Computed values

Within r2SCAN+rVV10, C5H8N4O (P21/c) is found to have a convex hull distance ΔE_hull of 177 meV/atom, an E_coh of 4.60 eV/atom and a ρ_calc of 1.40 g/cm^3.